DFT results

compound  symmetry  theory  interband ε2 (0.5 eV)  interband ε2 (0.75 eV)  interband ε2 (1 eV)  interband ε2 (1.25 eV)  interband ε2 (1.5 eV)  interband ε2 (2 eV)
Cu₂HgSnTe₂S₂  Fmm2, orthorhombic  r2SCAN+rVV10  5.0  5.4  5.8  5.9  8.2  6.2
Sc₂MgHf intermetallic  P4/mmm, tetragonal  r²SCAN  75  42  35  33  20  22
Hf5Ru6Al  Immm  r²SCAN  23  14  13  20  25  23
Mg₃Ni intermetallic  P4₂/mnm, tetragonal  r²SCAN  99  56  24  17  18  18